First-principles data

[r2SCAN+SOC] tetragonal Cu2HgO4 (space group I41/a), valence-band holes (remark: The undoped crystal's own electrons and holes change the coefficient by 10 μV/K or more up to 10²⁰ per cm³ at 600 K and up to 10²¹ at 900 K, and the second set's often at heavier doping and lower temperature too. Those values, of which some even have their sign reversed, hang on the gap, and on giving electrons and holes the same relaxation time. r2SCAN usually makes a gap too narrow. HSE06 gives these bands a gap of 1.58 eV): thermopower at 600 K for a doping level of 1e+18 cm⁻³ = -266 uV/K, thermopower at 600 K for a doping level of 1e+19 cm⁻³ = -8 uV/K, thermopower at 600 K for a doping level of 1e+20 cm⁻³ = 376 uV/K, thermopower at 600 K for a doping level of 1e+21 cm⁻³ = 209 uV/K
[r2SCAN+U] Li2FeOsO6 (space group R3): local magnetic moment on Fe = 3.86 Bohr magnetons, local magnetic moment on Os = -0.37 Bohr magnetons
[r2SCAN] tetragonal ZrRh2Zn (space group P4/mmm): electronic DOS at the Fermi energy = 0.38 per eV per atom
[r2SCAN+rVV10] monoclinic BaAl2Cl8 (space group P2/c): modulus of rigidity (G) = 4.0 GPa, modulus of elasticity in tension = 10.8 GPa, Poisson's ratio = 0.35, crystal density = 2.43 g cm⁻³, bulk modulus of elasticity = 10.8 GPa, elastic anisotropy (universal index) = 2.0
[HSE06+D3] monoclinic SbSBr (space group C2/m), under 4 GPa pressure: unit-cell parameter a = 11.41 angstrom, lattice constant b = 3.840 angstrom, lattice constant c = 8.074 angstrom, crystal density = 5.428 g cm⁻³, average nearest-neighbor distance = 2.620 angstrom, distance from sulfur to the closest atom in its first coordination shell = 2.468 angstrom [experiment: SbSBr (Pnma) at ambient pressure: density 4.94 g/cm³ (298 K, X-ray)]
[PBEsol+SOC] Sc3PtGa5 (space group P-62m): temperature coefficient of resistance (TCR) at 300 K = 0.37 % per K, ρ(77 K) = 3.6 μΩ·cm, electrical resistivity ρ at 300 K of a 8 nm wire oriented along the most favourable of the three axes = 39 μΩ·cm, current-weighted MFP at 300 K = 12 nm, Drude relaxation time at 300 K = 26 fs, electronic thermal conductivity κe at 300 K estimated using the Wiedemann-Franz law = 26 W m⁻¹ K⁻¹
[r2SCAN] Mg3Ir5B2 (space group P4/mbm), 193Ir Mössbauer spectrum: mean isomer shift δ with respect to metallic iridium = -0.30 mm/s
[r2SCAN+rVV10] K4AgBr6 (space group P4/mnc): energy above the convex hull = 17 meV per atom, cohesive energy of the solid = 2.96 eV atom⁻¹, crystal density = 3.73 g cm⁻³